First-principles data

Calculations on the rhombohedral silicon monotelluride(0001) surface (space group R3m) with DFT (r2SCAN) yield a surface energy γ of 0.20 J/m2.
Calculations on tetragonal Cr4Pt15Cu (space group P4/mmm) with DFT (r2SCAN) yield a principal component of the electric field gradient at the copper site of 1.09 ×10²¹ V/m², a ηQ(Cu) of 0.00, a Cu quadrupolar coupling constant CQ (absolute value) of 5.81 MHz and a highest-frequency Cu NQR line of 2.91 MHz.
Calculations on tetragonal LaScCuSi2 (space group I-4m2) with PET-MAD-S 1.6 (machine-learned potential) yield a lowest optical-branch frequency at the BZ center (negative for an imaginary mode) of 78.65 cm^-1.
With SevenNet-0 (machine-learned potential), we obtain for orthorhombic Zr3Pb (space group Cmcm) (remark: doubtful) a bulk modulus K of 102 GPa.
Calculations on the tetragonal ErAu4(101) surface (space group I4/m) (3.5 Å thick layer) with DFT (LDA) (remark: doubtful: it includes the strain energy of another functional's geometry) yield a surface energy γ of 1.42 J/m2.
Calculations on NbW2Fe9 (space group R-3m) with DFT (r2SCAN) yield a formation energy per atom of 0.17 eV per atom.
With hybrid DFT (HSE06), we obtain for orthorhombic Cs3CuCl5 (space group Ibam) a calculated band gap of 2.29 eV.
With DFT (r2SCAN), we obtain for orthorhombic Pt2Cu5Zn (space group Pbam) a Bader partial charge averaged over Pt sites of -0.75 e, a Bader partial charge averaged over Cu sites of 0.20 e and a Bader partial charge averaged over Zn sites of 0.51 e.
Calculations on bismuth oxyselenide (101) [I4/mmm] deposited on magnesium germanium phosphide (001) [I-42d] with r2SCAN+rVV10 yield an interfacial work of separation of 0.908 J/m2, a shortest interatomic distance across the interface of 1.67 Å and an interface dipole of -1.17 eV.
Calculations on rutile-type osmium(IV) oxide with B3LYP (remark: in its own antiferromagnetic order) yield a net spin moment of 0.00 Bohr magnetons per atom.
Calculations on Li2WTcO6 (space group R3) with r2SCAN+U yield a maximum local moment m_max of 1.65 Bohr magnetons, a magnetization of 0.00 T and an energy gain of the FM state over the most stable alternative spin configuration of -1 meV per magnetic atom.
Calculations on orthorhombic HfPt2Cu (space group Pmmn) with DFT (r2SCAN) yield a density of electronic states g(E) within roughly 0.2 eV on either side of the Fermi level of 0.358 states/eV per atom.
With HSE06 + SOC, we obtain for holes in NaSCN (space group Pnma) a thermoelectric power at 900 K and a carrier density of 1e+18 cm⁻³ of 763 uV/K, a thermoelectric power at 900 K and a carrier density of 1e+19 cm⁻³ of 565 uV/K, a thermoelectric power at 900 K and a carrier density of 1e+20 cm⁻³ of 367 uV/K and a thermoelectric power at 900 K and a carrier density of 1e+21 cm⁻³ of 176 uV/K.
Calculations on the tetragonal Mn2Ir(103) surface (space group I4/mmm) with DFT (r2SCAN) yield an electron work function of 4.78 eV.
With hybrid DFT (HSE06), we obtain for interstitial Zn in amorphous TiO2 (mean over sites) (remark: this method failed its lab check; a learned potential made the glass; the carrier often lies away from the defect) an E(2+/+) - E_VBM of 3.39 eV, an E_CBM - E(2+/+) of 0.85 eV, an E(+/0) - E_VBM of 3.63 eV and an E_CBM - E(+/0) of 0.61 eV.
Calculations on holes in the valence band of orthorhombic lanthanum oxide nitrate (space group Pcca) with r2SCAN + SOC yield a highest power factor normalised by the relaxation time at 300 K of 9.1 ×10¹⁰ W/(m K² s), a highest power factor normalised by the relaxation time at 600 K of 15 ×10¹⁰ W/(m K² s) and a highest power factor normalised by the relaxation time at 900 K of 17 ×10¹⁰ W/(m K² s).
With DFT (r2SCAN), we obtain for cubic silver(I) hexafluoroantimonate (space group Ia-3) a splitting of the top two valence bands of 0.00 eV.
With DFT (r2SCAN), we obtain for tetragonal Ni9PdAl2 (space group P4/mmm) a net spin moment of 0.35 Bohr magnetons per atom.
Calculations on the tetragonal TaW(100) surface (space group P4/nmm) (terminated by half a layer of TaW, with TaW beneath) with DFT (r2SCAN) yield a scalar surface stress ½ Tr f (positive if tensile) of 3.3 N/m.
Calculations on the alpha-osmium tetraphosphide(010) surface (18.7 Å thick layer) with DFT-PBEsol yield a valence band maximum below the vacuum level of 5.39 eV.
Calculations on tetragonal Zr2Ni2Bi (space group P4/mbm) with DFT (r2SCAN) yield an electronic density of states at the Fermi level N(EF) of 0.40 per eV per atom.
With DFT (r2SCAN), we obtain for monoclinic TbCOB (space group Cm) (remark: signs depend on the cell's orientation) an ionic Pockels coefficient r62 of -0.67 pm/V, an ionic Pockels coefficient r42 of -0.58 pm/V, an ionic Pockels coefficient r33 of 0.76 pm/V, an ionic Pockels coefficient r21 of -0.26 pm/V, an ionic Pockels coefficient r31 of 0.61 pm/V and an ionic Pockels coefficient r11 of 0.68 pm/V.
Calculations on hexagonal Zr6HfAl (space group P-6m2) with MACE-MPA-0 (machine-learned potential) yield a formation energy per atom of -0.10 eV per atom.
Calculations on triclinic CuFeIBr3 (space group P1) with r2SCAN+U+rVV10 yield an effective mass of electrons at an angle of 12° to [110] of 5.8 m_0 and an effective mass of electrons at an angle of 12° to [1−10] of 15 m_0.